Simulation summary

rhombohedral Al6Ge5(10-11) with an AuCu3-type TmIn3(110) overlayer was studied in r²SCAN+rVV10, where its minimum interfacial distance equals 2.68 angstrom and its interface dipole equals -0.92 eV.

Within r²SCAN+rVV10, cubic SiGe(110) with a hcp Er(10-10) overlayer is found to have a minimum interfacial distance of 2.70 angstrom and an interface dipole of -1.26 eV.

Within r²SCAN+rVV10, cubic CdTe(110) with a TiSi2(001) [Cmcm] overlayer is found to have a minimum interfacial distance of 2.58 angstrom and an interface dipole of 0.19 eV.

Within r²SCAN+rVV10, rock-salt MgO(100) with an α-Al(100) overlayer is found to have a minimum interfacial distance of 1.85 angstrom and an interface dipole of 1.26 eV.

orthorhombic KNbO3(010) with a sulvanite-type Cu3VSe4(110) overlayer was studied in r²SCAN+rVV10, where its minimum interfacial distance equals 1.89 angstrom.

Within r²SCAN+rVV10, hexagonal MoTe2(0001) with an orthorhombic HfSi(110) overlayer is found to have a minimum interfacial distance of 2.88 angstrom and an interface dipole of -0.399 eV.

hexagonal CdSe(10-10) with a C15 MgCu2(111) overlayer was studied in r²SCAN+rVV10, where its minimum interfacial distance equals 2.44 angstrom and its interface dipole equals -0.259 eV.

R-3m RbYS2(11-20) on Fd-3m Si(111), fit 3 was studied in r²SCAN+rVV10, where its minimum interfacial distance equals 2.25 angstrom.

Fd-3m MgAl2O4(100) on Cmcm Sr3Sn2O7(100) was studied in r²SCAN+rVV10, where its minimum interfacial distance equals 1.79 angstrom.

tetragonal Ga2AsP(100) [zincblende (110)] with a rhombohedral Ni3S2(01-12) overlayer was studied in r²SCAN+rVV10, where its minimum interfacial distance equals 2.25 angstrom and its interface dipole equals -0.49 eV.

palmierite-type Ba3P2O8(0001) with a tetragonal Mo5Si3(101) overlayer was studied in r²SCAN+rVV10, where its minimum interfacial distance equals 2.08 angstrom and its interface dipole equals 3.29 eV.

Within r²SCAN+rVV10, tetragonal BaZrN2(001) with a cubic CoSi(100) overlayer is found to have a minimum interfacial distance of 1.82 angstrom and an interface dipole of 3.84 eV.

chalcopyrite MgGeAs2(100) with a cubic MgAl2O4(100) overlayer was studied in r²SCAN+rVV10, where its minimum interfacial distance equals 1.90 angstrom.

Within r²SCAN+rVV10, orthorhombic Si2N2O(110) with a L12 VIr3(111) overlayer is found to have a minimum interfacial distance of 2.16 angstrom and an interface dipole of 0.274 eV.

Within r²SCAN+rVV10, orthorhombic SiS2(110) with an orthorhombic RuB2(110) overlayer is found to have a minimum interfacial distance of 1.97 angstrom and an interface dipole of 1.07 eV.

cubic CdS(110) with a face-centered cubic Ag(110) overlayer was studied in r²SCAN+rVV10, where its minimum interfacial distance equals 2.52 angstrom and its interface dipole equals -0.915 eV.

chalcopyrite CuInTe2(110) with a cubic C(110) overlayer was studied in r²SCAN+rVV10, where its minimum interfacial distance equals 1.98 angstrom.

cubic Rb2TeCl6(111) with a fcc Au(111) overlayer, lattice match 2 was studied in r²SCAN+rVV10, where its minimum interfacial distance equals 3.19 angstrom and its interface dipole equals 0.742 eV.

trigonal SrGeTeO6(0001) with a hexagonal C(0001) overlayer, lattice match 3 was studied in r²SCAN+rVV10, where its minimum interfacial distance equals 3.06 angstrom and its interface dipole equals 0.216 eV.

rhombohedral TlBiS2(0001) with a monoclinic Ni3Sn4(20-1) overlayer was studied in r²SCAN+rVV10, where its minimum interfacial distance equals 2.52 angstrom.

Within r²SCAN+rVV10, SiC(110) [F-43m] with an orthorhombic ZrSi(001) overlayer is found to have a minimum interfacial distance of 1.98 angstrom and an interface dipole of -1.47 eV.

Within r²SCAN+rVV10, orthorhombic AlGaN2(010) [wurtzite (10-10)] with an orthorhombic Pd3B(010) overlayer, lattice match 4 is found to have a minimum interfacial distance of 2.08 angstrom and an interface dipole of -0.451 eV.

P-6m2 WC(10-10) on P42/nmc ZrO2(001) was studied in r²SCAN+rVV10, where its minimum interfacial distance equals 1.42 angstrom and its interface dipole equals 0.470 eV.

Within r²SCAN+rVV10, wurtzite-stannite Cu2ZnSiS4(110) with a tetragonal Hf3Ge2(111) overlayer is found to have a minimum interfacial distance of 2.46 angstrom and an interface dipole of -0.655 eV.